{"formula": "Pb2MnTeO6", "sg": "C2/m", "xc": "r²SCAN+U", "theoretical density [g/cm3]": 8.63, "energy relative to the most stable decomposition products [meV atom⁻¹]": 9, "lab value": "Pb2MnTeO6 (cubic, Fm-3m): density = 8.643 g/cm³ (single crystal, X-ray density)"}
{"formula": "amorphous Ge26Se38Te36", "xc": "r²SCAN+rVV10", "remark": "a learned potential made the glass", "density (d) [g/cm3]": 4.773, "elastic modulus [GPa]": 17.607, "mean coordination number": 2.557, "mean bond distance [Å]": 2.519, "formation energy E_f [eV atom⁻¹]": -0.074}
{"formula": "Y2SiS", "sg": "Cmcm, no. 63", "xc": "r2SCAN", "theoretical density [g/cm3]": 4.59, "energy relative to the most stable decomposition products [meV atom⁻¹]": 50, "cohesive energy E_c [eV atom⁻¹]": 5.55, "N(E_F) [per eV per atom]": 0.42}
{"formula": "Os2O2Br5", "sg": "Cmmm, no. 65", "xc": "r²SCAN+rVV10", "theoretical density [g/cm3]": 6.26, "cohesive energy E_c [eV atom⁻¹]": 3.81, "N(E_F) [per eV per atom]": 0.596}
{"formula": "V6IrCo", "sg": "Pm-3", "xc": "r2SCAN", "theoretical density [g/cm3]": 8.945, "mean NN distance [Å]": 2.386, "lattice parameter a [Å]": 4.693, "mean bond length between the Co site and its 12 nearest neighbours [Å]": 2.615}
{"formula": "amorphous Si39Al36B25 oxide", "xc": "r²SCAN+rVV10", "remark": "a learned potential made the glass", "density (d) [g/cm3]": 2.336, "elastic modulus [GPa]": 65.376, "average number of nearest neighbors per cation": 3.848, "mean bond distance [Å]": 1.636, "formation energy E_f [eV atom⁻¹]": -2.909}
{"formula": "Ga4ZnMgTe8", "sg": "P-4, no. 81", "xc": "r2SCAN", "theoretical density [g/cm3]": 5.20, "energy relative to the most stable decomposition products [meV atom⁻¹]": 3, "cohesive energy E_c [eV atom⁻¹]": 2.87}
{"formula": "amorphous Ti39Zr32W29", "xc": "r2SCAN", "remark": "a learned potential made the glass; some cells are partly ordered", "mass per unit volume [g/cm3]": 8.94}
{"formula": "Zr5Ga2N3", "sg": "R-3m, no. 166", "xc": "r2SCAN", "theoretical density [g/cm3]": 6.94, "energy relative to the most stable decomposition products [meV atom⁻¹]": 66, "cohesive energy E_c [eV atom⁻¹]": 6.25, "N(E_F) [per eV per atom]": 0.33}
{"formula": "Li2CaS2", "sg": "P-3m1, no. 164", "xc": "r²SCAN+D3(BJ)", "theoretical density [g/cm3]": 2.173, "mean NN distance [Å]": 2.511, "lattice parameter a [Å]": 3.985, "unit-cell parameter c [Å]": 6.560, "mean distance between the Li site and its first-shell neighbors [Å]": 2.430}
{"formula": "IrNiO4", "sg": "P2/c, no. 13", "xc": "r2SCAN", "theoretical density [g/cm3]": 8.76, "cohesive energy E_c [eV atom⁻¹]": 4.77, "N(E_F) [per eV per atom]": 0.22}
{"formula": "NiPu", "sg": "Cmcm, no. 63", "xc": "r2SCAN", "theoretical density [g/cm3]": 12.8, "lab value": "density = 12.9 g/cm³ (TlI type, X-ray)"}
{"formula": "amorphous Hf76Al24 oxide", "xc": "r²SCAN+rVV10", "remark": "a learned potential made the glass", "density (d) [g/cm3]": 8.272, "elastic modulus [GPa]": 148.617, "average number of nearest neighbors per cation": 6.010, "mean bond distance [Å]": 2.055, "formation energy E_f [eV atom⁻¹]": -3.613}
{"formula": "amorphous germanium zirconium silicon oxide (Ge0.55Zr0.28Si0.17O2)", "xc": "r²SCAN+rVV10", "remark": "a learned potential made the glass", "density (d) [g/cm3]": 3.983, "elastic modulus [GPa]": 70.448, "average number of nearest neighbors per cation": 4.640, "mean bond distance [Å]": 1.862, "formation energy E_f [eV atom⁻¹]": -2.440}
{"formula": "amorphous zirconium aluminum silicon hafnium oxide (Al/(Zr+Al+Si+Hf) = 0.22, Si/(Zr+Al+Si+Hf) = 0.08, Hf/(Zr+Al+Si+Hf) = 0.07)", "xc": "r²SCAN+rVV10", "remark": "a learned potential made the glass", "mass per unit volume [g/cm3]": 5.13}
{"formula": "NbTi3CN3", "sg": "Pmm2, no. 25", "xc": "r2SCAN", "theoretical density [g/cm3]": 6.044, "mean NN distance [Å]": 2.127, "lattice parameter a [Å]": 3.040, "b lattice parameter [Å]": 4.293, "unit-cell parameter c [Å]": 6.116, "mean bond length between the Nb site and its 6 nearest neighbours [Å]": 2.176}
{"formula": "SbSiTe3", "sg": "R-3, no. 148", "xc": "r²SCAN+rVV10", "theoretical density [g/cm3]": 5.46, "energy relative to the most stable decomposition products [meV atom⁻¹]": -25, "cohesive energy E_c [eV atom⁻¹]": 3.16}
{"formula": "Hg2MgTe3", "sg": "Cc, no. 9", "xc": "r²SCAN+rVV10", "theoretical density [g/cm3]": 6.53, "energy relative to the most stable decomposition products [meV atom⁻¹]": 13, "cohesive energy E_c [eV atom⁻¹]": 2.24}
{"formula": "amorphous W-Ni-Si (28 at.% Ni and 14 at.% Si, balance W)", "xc": "r2SCAN", "remark": "a learned potential made the glass", "density (d) [g/cm3]": 14.995, "mean coordination number": 12.39, "mean bond distance [Å]": 2.720, "formation energy E_f [eV atom⁻¹]": 0.117}
{"formula": "Al2CaO4", "sg": "P2_1/m, no. 11", "xc": "r2SCAN", "theoretical density [g/cm3]": 3.63, "energy relative to the most stable decomposition products [meV atom⁻¹]": -11, "cohesive energy E_c [eV atom⁻¹]": 6.27, "lab value": "Al2CaO4 (orthorhombic): density = 2.98 g/cm³ (single crystal)"}
{"formula": "LaAg7K24F48", "sg": "P-1, no. 2", "xc": "r2SCAN", "theoretical density [g/cm3]": 3.39, "energy relative to the most stable decomposition products [meV atom⁻¹]": 9, "cohesive energy E_c [eV atom⁻¹]": 3.58}
{"formula": "Ir2Rb3CsSb4", "sg": "Amm2, no. 38", "xc": "r2SCAN", "theoretical density [g/cm3]": 5.332, "mean NN distance [Å]": 2.968, "lattice parameter a [Å]": 7.190, "b lattice parameter [Å]": 9.054, "unit-cell parameter c [Å]": 12.06, "mean bond length between the Ir site and its 4 nearest neighbours [Å]": 2.643}
{"formula": "Co4YB2C", "sg": "Cmmm, no. 65", "xc": "r2SCAN", "theoretical density [g/cm3]": 6.81, "energy relative to the most stable decomposition products [meV atom⁻¹]": 92, "cohesive energy E_c [eV atom⁻¹]": 5.63, "N(E_F) [per eV per atom]": 0.59}
{"formula": "SnCl3", "sg": "C2/m, no. 12", "case": "at a pressure of 8 GPa", "xc": "r²SCAN+D3(BJ)", "remark": "doubtful: the cells may differ in a second way, such as a distortion that only some of them made, so their differences needn't come from the stated change", "theoretical density [g/cm3]": 4.180, "mean NN distance [Å]": 2.348, "smallest first-neighbour distance of chlorine [Å]": 2.310, "longest Cl–neighbour distance in the first coordination sphere [Å]": 2.462, "volumetric change [%]": -34.85}
{"formula": "BaPtZn3", "sg": "Imma", "xc": "r2SCAN", "theoretical density [g/cm3]": 7.80, "energy relative to the most stable decomposition products [meV atom⁻¹]": 0, "cohesive energy E_c [eV atom⁻¹]": 2.94, "N(E_F) [per eV per atom]": 0.59}
{"formula": "SnAlAu2La", "sg": "P4/nmm, no. 129", "xc": "r2SCAN", "theoretical density [g/cm3]": 10}
{"formula": "PrAl2Si2", "sg": "P-3m1", "xc": "vdW-DF-cx", "theoretical density [g/cm3]": 3.96, "energy relative to the most stable decomposition products [meV atom⁻¹]": 11, "N(E_F) [per eV per atom]": 0.37}
{"formula": "amorphous SiLaON (32.9 at.% Si, 2.5 at.% La, 54.9 at.% O and 9.7 at.% N)", "xc": "a learned potential", "mass per unit volume [g/cm3]": 2.671, "number density [atoms/nm³]": 70.497, "coordination number averaged over all cations": 4.161}
{"formula": "amorphous Sb-Ge-S-Te (28 at.% Ge, 19 at.% S and 17 at.% Te, balance Sb)", "xc": "r²SCAN+rVV10", "remark": "a learned potential made the glass", "density (d) [g/cm3]": 5.224, "elastic modulus [GPa]": 31.474, "mean coordination number": 2.987, "mean bond distance [Å]": 2.646, "formation energy E_f [eV atom⁻¹]": 0.006}
{"formula": "amorphous Si34Ge33Se33", "xc": "r²SCAN+rVV10", "remark": "a learned potential made the glass", "density (d) [g/cm3]": 3.982, "elastic modulus [GPa]": 51.813, "mean coordination number": 3.327, "mean bond distance [Å]": 2.396, "formation energy E_f [eV atom⁻¹]": -0.048}
{"formula": "Ge3As2Se3", "sg": "P-1, no. 2", "xc": "r²SCAN+rVV10", "theoretical density [g/cm3]": 4.87, "energy relative to the most stable decomposition products [meV atom⁻¹]": 12, "cohesive energy E_c [eV atom⁻¹]": 3.50}
{"formula": "Ga3FeSc", "sg": "Pm-3m, no. 221", "xc": "r2SCAN", "theoretical density [g/cm3]": 6.60, "energy relative to the most stable decomposition products [meV atom⁻¹]": 47, "cohesive energy E_c [eV atom⁻¹]": 3.84, "N(E_F) [per eV per atom]": 0.47}